| Crystal | Space group | System | Functional | Remark | Result |
|---|---|---|---|---|---|
| In<sub>15</sub>SnO<sub>24</sub> | C2, No. 5 | - | r2SCAN | - | D(E<sub>F</sub>) with spin-orbit interaction 0.03 per eV per atom |
| tetragonal CsN<sub>3</sub>(101) covered by rhombohedral Bi<sub>2</sub>Se<sub>3</sub>(0001), lattice match 2 | - | - | r2SCAN+rVV10 with HSE06 band edges | - | E<sub>v</sub>(Bi<sub>2</sub>Se<sub>3</sub>) - E<sub>v</sub>(CsN<sub>3</sub>) 0.421 eV; E<sub>c</sub>(Bi<sub>2</sub>Se<sub>3</sub>) - E<sub>c</sub>(CsN<sub>3</sub>) -4.76 eV |
| monoclinic zirconia | P2<sub>1</sub>/c, No. 14 | point defect In<sub>Zr</sub> | HSE06 | the host may rearrange around In_Zr(+1) | transition level ε(+/0) measured from the VBM 0.41 eV; transition level ε(+/0) measured down from the CBM 4.79 eV |
| L12 Pt3Ag | Pm-3m | +0.8% uniaxial strain along [001] | PET-OMat-S (machine-learned potential) | without LO-TO splitting | maximum zone-center phonon frequency (no LO-TO splitting) 186 cm⁻¹ |
| C<sub>8</sub>H<sub>16</sub>CuN<sub>8</sub>Pt | P-1, No. 2 | - | HSE06 | - | largest absolute integrated magnetization in any Cu atomic sphere 0.70 μ_B |
| Ag<sub>2</sub>Au<sub>3</sub>In<sub>2</sub> | C2/m, No. 12 | - | r2SCAN | - | free-carrier plasma frequency 7.59 eV; Fermi-surface rms average of v<sub>F</sub> 12.0 ×10⁵ m/s; ρ·λ 10.6 ×10⁻¹⁶ Ω m²; minimum plasma frequency 7.29 eV; largest intraband plasma frequency 7.73 eV; product of resistivity and electron mean free path along the most favourable axis 9.94 ×10⁻¹⁶ Ω m² |
| CaMgSe<sub>2</sub> | R-3m, No. 166 | - | r2SCAN | - | static ε<sub>r</sub> 14 |
| Ba<sub>2</sub>CoO<sub>4</sub> | Cmcm, No. 63 | - | r2SCAN+U | - | effective electron mass in the a direction 4.2 m_e; electron effective mass along b 8.8 m_e |
| Zr<sub>3</sub>Rh<sub>2</sub> | P4/mmm, No. 123 | - | r2SCAN | - | heat of formation -0.7 eV atom⁻¹ |
| ZnFeGaO4 | Imma | at 300 K | r2SCAN+U | - | lattice thermal conductivity along the a axis 20 W/(m K); b-axis lattice thermal conductivity 20 W/(m K); κ<sub>L</sub> along c 21 W/(m K) |
| EuBi<sub>2</sub>O<sub>6</sub> | P-31m, No. 162 | - | r2SCAN | - | unsigned on-site spin magnetic moment (Eu, w/ SOC) 6.29 μ_B |
| HfTiNi3CuGa2 | P3m1 | 2 + 2 superlattice | r2SCAN | - | ρ<sub>calc</sub> 9.137 g/cm³; avg. NN distance r<sub>NN</sub> 2.457 Å; lattice parameter along the a axis 4.040 Å; lattice parameter c 15.57 Å; mean Hf–neighbor distance (14 nearest neighbors) 2.857 Å; mean Ti–neighbor distance (14 nearest neighbors) 2.776 Å |
| Rb<sub>4</sub>PbBr<sub>6</sub> | R-3c, No. 167 | neutral point defect V<sub>Rb</sub> (6-fold site), 44-atom simulation cell | r2SCAN | - | average nearest-neighbor outward relaxation at the defect site 0.055 Å; maximum host-atom displacement 0.131 Å |
| TaWO<sub>4</sub> | Cmmm, No. 65 | - | r2SCAN+U shifted to the HSE06 gap | - | real part of the refractive index for E ∥ a at 589 nm 3.69; refractive index n along [010] at λ = 589 nm 2.73; refractive index n<sub>c</sub> at 589 nm 2.83 |
| TaNiB | Pnma, No. 62 | double counting: fixed, bands: pbesol, kelvin: 600 | PBEsol+DMFT at 600 K with a fixed double counting, paramagnetic | - | energy gap from paramagnetic DMFT 0.0 eV; DMFT mass enhancement 1.10; DMFT Sommerfeld coefficient C<sub>el</sub>/T per formula unit 0.6 mJ/(mol K²); largest long-lived local moment along one axis in paramagnetic DMFT 0.03 μ_B; largest DMFT instantaneous local moment m<sub>inst</sub> along the spin quantisation axis 1.08 μ_B |
| Ti2InC | P63/mmc | (10-10) surface, ending in In (out of Ti2In) over 2 Ti (out of Ti2In) and 2 C | r2SCAN | - | γ<sub>surf</sub> 1.9 J/m^2 |